O1-NiO2 [P-3m1] (at 600 K) was studied in r²SCAN+U+rVV10, where its phonon frequency below which 50% of the heat is carried equals 184 cm^-1 and its phonon frequency below which 90% of the heat is carried equals 346 cm^-1. Within r²SCAN+rVV10, rubidium antimonide (RbSb2) [C2/m] (at a temperature of 300 K) is found to have a phonon frequency below which 50% of the heat is carried of 30 cm^-1 and a phonon frequency below which 90% of the heat is carried of 74 cm^-1. Within r²SCAN+rVV10, 1T-PtS2 (at a temperature of 300 K) is found to have a phonon frequency below which 50% of the heat is carried of 90 cm^-1 and a phonon frequency below which 90% of the heat is carried of 143 cm^-1. Ta [Im-3m] (at 600 K) was studied in r2SCAN, where its phonon frequency below which 50% of the heat is carried equals 105 cm^-1 and its phonon frequency below which 90% of the heat is carried equals 140 cm^-1. Within r2SCAN, Sr4OF6 [P42/nmc] (at 600 K) is found to have a phonon frequency below which 50% of the heat is carried of 53 cm^-1 and a phonon frequency below which 90% of the heat is carried of 128 cm^-1. Within r2SCAN, ordered ZnSiAs0.5P1.5 [C2] (at a temperature of 300 K) is found to have a phonon frequency below which 50% of the heat is carried of 48 cm^-1 and a phonon frequency below which 90% of the heat is carried of 94 cm^-1. Within r²SCAN+rVV10, magnesium indium selenide (MgIn2Se4) [R-3m] (at a temperature of 300 K) is found to have a phonon frequency below which 50% of the heat is carried of 44 cm^-1 and a phonon frequency below which 90% of the heat is carried of 80 cm^-1. Within r²SCAN+U, MgNiF4 [I41md] (at 600 K) is found to have a phonon frequency below which 50% of the heat is carried of 102 cm^-1 and a phonon frequency below which 90% of the heat is carried of 257 cm^-1. CaMnGe2O6 [C2/c] (at a temperature of 300 K) was studied in r²SCAN+U, where its phonon frequency below which 50% of the heat is carried equals 68 cm^-1 and its phonon frequency below which 90% of the heat is carried equals 216 cm^-1. Within r2SCAN, Er3CuGeS7 [P6_3] (at a temperature of 600 K) is found to have a phonon frequency below which 50% of the heat is carried of 36 cm^-1 and a phonon frequency below which 90% of the heat is carried of 73 cm^-1. BaIn2O4 [P21/m] (at 600 K) was studied in r2SCAN, where its phonon frequency below which 50% of the heat is carried equals 56 cm^-1 and its phonon frequency below which 90% of the heat is carried equals 197 cm^-1. La3(BO3)S3 [P-1] (at a temperature of 600 K) was studied in r2SCAN, where its phonon frequency below which 50% of the heat is carried equals 45 cm^-1 and its phonon frequency below which 90% of the heat is carried equals 118 cm^-1. 8H-BaMnO3 [P6_3/mmc] (at a temperature of 600 K) was studied in r²SCAN+U, where its phonon frequency below which 50% of the heat is carried equals 65 cm^-1 and its phonon frequency below which 90% of the heat is carried equals 360 cm^-1. Within r²SCAN+rVV10, manganese ruthenium selenide (MnRuSe2) [P-4m2] (at a temperature of 300 K) is found to have a phonon frequency below which 50% of the heat is carried of 44 cm^-1 and a phonon frequency below which 90% of the heat is carried of 92 cm^-1. Within r2SCAN, CrB-type YGe (at a temperature of 600 K) is found to have a phonon frequency below which 50% of the heat is carried of 107 cm^-1 and a phonon frequency below which 90% of the heat is carried of 157 cm^-1. Within r2SCAN, C2HN3 [Cmc21] (at 300 K) is found to have a phonon frequency below which 50% of the heat is carried of 186 cm^-1. Within r2SCAN, ordered Mg0.75Cd0.25O [Pmn2_1] (at a temperature of 300 K) is found to have a phonon frequency below which 50% of the heat is carried of 53 cm^-1 and a phonon frequency below which 90% of the heat is carried of 256 cm^-1. Within r2SCAN, B2 IrAl (at a temperature of 300 K) is found to have a phonon frequency below which 50% of the heat is carried of 117 cm^-1 and a phonon frequency below which 90% of the heat is carried of 153 cm^-1. Within r2SCAN, K2NiF4-type Rb2MgF4 [I4/mmm] (at a temperature of 300 K) is found to have a phonon frequency below which 50% of the heat is carried of 46 cm^-1 and a phonon frequency below which 90% of the heat is carried of 286 cm^-1. Sc4BCl6 [Pbam] (at a temperature of 300 K) was studied in r2SCAN, where its phonon frequency below which 50% of the heat is carried equals 64 cm^-1 and its phonon frequency below which 90% of the heat is carried equals 156 cm^-1. Within r²SCAN+U+rVV10, NiSb2F12 [P-1] (at 300 K) is found to have a phonon frequency below which 50% of the heat is carried of 48 cm^-1 and a phonon frequency below which 90% of the heat is carried of 198 cm^-1. CoTiTeO6 [P-31c] (at a temperature of 300 K) was studied in r²SCAN+U, where its phonon frequency below which 50% of the heat is carried equals 71 cm^-1 and its phonon frequency below which 90% of the heat is carried equals 203 cm^-1. Within r2SCAN, Sr2LaSbO6 [P2_1/c] (at a temperature of 600 K) is found to have a phonon frequency below which 50% of the heat is carried of 53 cm^-1 and a phonon frequency below which 90% of the heat is carried of 204 cm^-1. ordered GeSe0.5S0.5 [Pmc2_1] (at a temperature of 600 K) was studied in r²SCAN+rVV10, where its phonon frequency below which 50% of the heat is carried equals 50 cm^-1 and its phonon frequency below which 90% of the heat is carried equals 107 cm^-1.